DFT results

Compound	Symmetry	System	Theory	Result
tetragonal YTlCl₂F₂	P4/mmm, no. 123	-	DFT-r2SCAN	ρ_calc 4.16 g/cm^3; crystal binding energy relative to isolated atoms 4.69 eV atom⁻¹
monoclinic Hg₂BiCsCl₆	Pc, no. 7	-	r2SCAN+rVV10	formation energy from the elements -1.3 eV atom⁻¹
PtSe2	-	sheet, two layers, parallel, Se over Se	HSE06@PBE	calculated minimum direct energy gap 1.534 eV
TcAlGe	P4/nmm	-	DFT-r2SCAN	net magnetic moment μ 0.0 μB/atom
tetragonal Pt₅PdGeSi₅	P4mm, no. 99	Vac_Si⁰ (site 3 of 5), periodic cell with 48 atoms	r2SCAN+D3(BJ)-ATM	average DOS within approximately ±0.4 eV of the Fermi level 0.151 states/eV per atom
orthorhombic ordered Na₀.₅Li₀.₅Hg	Cmcm, no. 63	-	DFT-r2SCAN	volume per atom 22 Å^3/atom
diamond-cubic germanium	Fd-3m, no. 227	at 2 GPa	DFT-PBEsol	calculated minimum direct energy gap 0.173 eV
monoclinic ordered Cd₀.₈Zn₀.₂S	Cm, no. 8	-	PW91	formation energy from the elements -0.7 eV atom⁻¹